Simulation summary

formula & space group & theory & cell volume [Å³] & number of formula units Z \\
\hline
NbTa$_2$Ge$_6$ & C222 & MACE-MPA-0 (machine-learned potential) & 292.2 & 2 \\